Calculations on ZrPS (P4/nmm) with r2SCAN yield a unit cell volume of 102.1 Å³ and a number of formula units Z of 2. Calculations on VSrAsO$_{6}$ (P312) with r2SCAN yield a unit cell volume (9 atoms) of 114.4 Å³ and a volume per atom of 12.72 Å³. Calculations on PtFeMn$_{2}$ (P4/mmm) with SevenNet-0 (machine-learned potential) yield a unit cell volume (Z = 2) of 104.4 Å³. With r2SCAN, we obtain for Cd$_{2}$Si$_{2}$SbAs$_{3}$ (C2) a cell volume of 407.8 Å³ and a number of atoms in the cell of 16. Calculations on MoWS$_{2}$Se$_{2}$ (Pm) with PBE+D3(BJ) yield a unit cell volume of 223.3 Å³ and a number of atoms in the cell of 12. With RPBE, we obtain for Ti$_{2}$N$_{2}$O (Cmc2$_{1}$) a cell volume V (Z = 4) of 341.6 Å³. With LDA, we obtain for MoSi (P2$_{1}$3) a cell volume (8 atoms) of 111.8 Å³. Calculations on Mo$_{2}$TiSi (P4$_{2}$/mmc) with r2SCAN yield a unit cell volume of 117.4 Å³ and a number of atoms in the cell of 8. Calculations on NaKS$_{2}$ (P6$_{3}$/mmc) with r2SCAN yield a unit cell volume of 213.5 Å³ and a number of formula units Z of 2. With BEEF-vdW, we obtain for Pb2TeSe6 (P-31m) a unit-cell volume of 250.2 Å³ and a number of formula units Z of 1. Calculations on La$_{5}$Si$_{3}$O$_{13}$ (P6$_{3}$/m) with r2SCAN yield a conventional cell volume (42 atoms) of 598.5 Å³. Calculations on PtBa$_{2}$H$_{6}$ (I4/mmm) with r2SCAN yield a volume of the unit cell (Z = 2) of 267.7 Å³. With GFN1-xTB (tight binding), we obtain for alpha-Ga$_{2}$O$_{3}$ (R$\bar{3}$c) a cell volume (hexagonal axes, Z = 6) of 312.6 Å³. Calculations on VTiMnS$_{4}$ (Cm) with r2SCAN (remark: doubtful) yield a cell volume of 252.0 Å³, a number of formula units Z of 2 and a volume per atom of 18.00 Å³. With MACE-MPA-0 (machine-learned potential), we obtain for RuMo (P$\bar{6}$m2) a unit cell volume of 29.78 Å³ and a number of atoms in the cell of 2. With HSE06, we obtain for CoMn$_{2}$Ge (P4/mmm) (remark: doubtful: it relaxed to a cell whose proportions differ from the given one's by over 8%) a unit-cell volume of 59.66 Å³, a number of atoms in the cell of 4 and a volume per atom of 14.91 Å³. Calculations on Zr3TiSb4 (P-3m1) with PBEsol yield a cell volume of 373.5 Å³, a number of formula units Z of 2 and a volume per atom of 23.34 Å³. Calculations on Cd$_{2}$Mg$_{2}$S$_{3}$Se (P4/mmm) with rMS-RPBEl yield a unit cell volume of 162.3 Å³ and a number of formula units Z of 1. With r²SCAN+U, we obtain for NaCrF4 (P21/c) a cell volume (24 atoms) of 297.8 Å³. With PBEsol, we obtain for MgCdCu4O6 (Pmm2) a unit cell volume of 129.0 Å³, a number of formula units Z of 1 and a volume per atom of 10.75 Å³. Calculations on InCo$_{13}$La$_{6}$ (I4/mcm) with r2SCAN yield a conventional cell volume (80 atoms) of 1526 Å³. With PBEsol, we obtain for SnNaS$_{2}$ (Imma) a volume of the conventional unit cell (32 atoms) of 684.8 Å³. With PBEsol, we obtain for HfZrSr$_{2}$O$_{6}$ (P4/mcc) a volume of the conventional unit cell of 272.5 Å³ and a number of formula units Z of 2. With PBEsol, we obtain for Ga$_{5}$CuTe$_{8}$ (P$\bar{4}$2m) a unit cell volume (14 atoms) of 409.7 Å³.